First-principles data

- Co₂O(PO₄) (I4₁/amd): r2SCAN+U avg. spin splitting (VBM − 1 eV to VBM) 0.049 eV, mean spin splitting ⟨ΔEs⟩ of the empty bands (lowest 1 eV) 0.079 eV, highest degree of spin polarisation of an electric current 30 %, ΔE (lowest non-altermagnetic order minus lowest altermagnetic order) 14 meV per magnetic atom